Calculated properties

crystal & space group & method & ρ(300 K) for 8 nm × 8 nm wire from r2SCAN [uOhm cm] \\
\hline
Li2Cu7Ga3 & I4/mmm & r²SCAN & 15.1 \\
Zr4Si7 & P-4m2 & r²SCAN & 45.9 \\
hexagonal WRe₃C₂ & P6̄m2 & r²SCAN & 28.3 \\
orthorhombic ScGa₂ & Cmcm & r²SCAN & 34.4 \\
cubic Ti₈C₇ & Fm3̄m & r²SCAN & 81.4 \\